Computed values

According to PBE, Ru (Im-3m) has a cell volume V (2 atoms) of 28.46 Å³ and a volume per atom of 14.23 Å³.
According to r²SCAN, NaV4S8 (Cm) has a unit cell volume of 542.1 Å³ and a number of atoms in the cell of 26.
According to PBEsol, Ba2CuO2Cl (R-3m) has a cell volume V (hexagonal axes, 18 atoms) of 436.2 Å³.
At the SevenNet-l3i5 (machine-learned potential) level, PtCoGe2 (Pmc21) shows a unit cell volume of 119.6 Å³ and a number of formula units Z of 2.
At the r²SCAN level, Cs2KZrSF5 (I4mm) shows a cell volume (20 atoms) of 465.4 Å³.
At the r2SCAN+rVV10 level, LiAgF4 (I4/mcm) shows a conventional cell volume of 274.3 Å³ and a number of atoms in the cell of 24.
According to r2SCAN+rVV10, C14H14CuN4O8 (P-1) has a unit cell volume (Z = 1) of 358.8 Å³ and a volume per atom of 8.750 Å³.
At the r2SCAN+rVV10 level, CaFeO2Br (C2/m) shows a conventional cell volume (Z = 4) of 337.8 Å³.
According to PET-OMat-S (machine-learned potential), Ta2Mo2GeSi7 (Imm2) has a volume of the conventional unit cell (24 atoms) of 344.9 Å³.
At the r2SCAN+rVV10 level, La7SbS5 (Cmcm) shows a volume of the conventional unit cell of 1431 Å³, a number of formula units Z of 4 and a volume per atom of 27.51 Å³.
At the mBEEF level, KCa2Cd2As3 (R-3m) shows a unit cell volume (hexagonal axes) of 720.2 Å³ and a number of atoms in the cell of 24.
According to vdW-DF-cx, BaLaTe2 (R-3m) has a unit cell volume (hexagonal axes, 12 atoms) of 442.9 Å³.
At the r²SCAN level, TiV4Cr (P4/mmm) shows a volume of the unit cell of 84.60 Å³ and a number of formula units Z of 1.
According to r²SCAN, Ir8Te5S7 (P1) has a cell volume of 377.0 Å³, a number of formula units Z of 1 and a volume per atom of 18.85 Å³.
According to PET-OMat-S (machine-learned potential), W3VC4 (P-6m2) has a unit cell volume (8 atoms) of 82.13 Å³.
According to r²SCAN, Ti3Co2Si3 (Cmcm) has a volume of the unit cell of 429.4 Å³ and a number of formula units Z of 4.
At the PBEsol level, Ga2LaYO6 (R32) shows a unit-cell volume (hexagonal axes, 30 atoms) of 339.7 Å³.
According to r²SCAN, rutile niobium dioxide has a unit cell volume (6 atoms) of 70.62 Å³.
At the PBE+D3(BJ) level, VW2MoSe8 (P-6m2) shows a unit-cell volume (Z = 1) of 236.1 Å³.
According to vdW-DF-cx, Ta3AgAu2 (C2/m) has a conventional cell volume of 204.3 Å³ and a number of atoms in the cell of 12.
According to r²SCAN, CuZnGa6 (C2/m) has a unit cell volume of 270.1 Å³ and a number of atoms in the cell of 16.
At the r2SCAN+rVV10 level, K2HfWO6 (Fm-3m) shows a cell volume V of 513.2 Å³ and a number of atoms in the cell of 40.
According to PET-OMAD-S (machine-learned potential), Y2InN3 (I4/mmm) has a cell volume V of 165.5 Å³, a number of formula units Z of 2 and a volume per atom of 13.79 Å³.
At the PBE0 level, rubidium tetrafluoroaurate (I4/mcm) shows a unit cell volume (Z = 4) of 478.6 Å³.
According to PBEsol, GeTiO4 (Pmmm) has a volume of the unit cell (12 atoms) of 118.6 Å³ and a volume per atom of 9.884 Å³.
According to r2SCAN+U, Co2Mn2VO6(PO4) (C2) has a unit cell volume (32 atoms) of 365.4 Å³.
At the MACE-MPA-0 (machine-learned potential) level, D022 NbAl3 (I4/mmm) shows a volume of the unit cell (8 atoms) of 123.8 Å³.
At the r²SCAN level, Ca4MgAl10C10 (C2/m) shows a unit-cell volume (50 atoms) of 635.0 Å³.
According to optB88-vdW, TiCu2Al (Fm-3m) has a unit-cell volume (Z = 4) of 218.4 Å³.
According to AM05, CaIn3Zn (I4mm) has a unit cell volume (Z = 2) of 243.1 Å³.
At the rev-vdW-DF2 level, PtSiCSn (R3m) shows a unit cell volume (hexagonal axes, Z = 3) of 184.9 Å³ and a volume per atom of 15.41 Å³.
At the AM05 level, SiSn (Cm) shows a volume of the unit cell of 321.8 Å³ and a number of formula units Z of 6.